r²SCAN with HSE06 band edges run on tetragonal SiS2 (space group #122), antisite sulfur on the silicon sublattice, in the growth that favours it most finished: defect formation energy at mid-gap = 2.53 eV
r²SCAN with HSE06 band edges run on tetragonal B2AsP (space group #115), silicon-on-boron substitution, in the growth that favours it most (remark: further charges may be stable) finished: defect formation energy at mid-gap = 1.91 eV